DFT results

* TiRuO₄ [P2₁/c]: r2SCAN+U shear modulus 106 GPa, Young's modulus 278 GPa
* Sc₂Hf₂Co₃ [R3̄m]: r²SCAN field gradient Vzz (Sc) 3.17 ×10²¹ V/m², field gradient's asymmetry (Sc) 0.00, quadrupole coupling size (Sc) 16.9 MHz, highest NQR line (Sc) 3.62 MHz, field gradient Vzz (Hf) -15.3 ×10²¹ V/m², field gradient's asymmetry (Hf) 0.00
* tetragonal manganese(II) fluoride (101) with a 3C-Ag(111) overlayer: r2SCAN+rVV10 (remark: this method failed a lab check: work of separation) work of separation 0.618 J/m²
* ThCoGeN [P4/nmm]: r²SCAN states at Fermi level with spin-orbit coupling 0.29 per eV per atom